compound & symmetry & functional & result \\
\hline
hexagonal BaPdAs & P$\bar{6}$m2 & LAK & conventional cell volume 82.95 Å³; number of atoms in the cell 3 \\
trigonal WRuN$_2$ & P3m1 & PET-MAD-S 1.6 (machine-learned potential) & volume of the unit cell 162.3 Å³; number of formula units Z 4 \\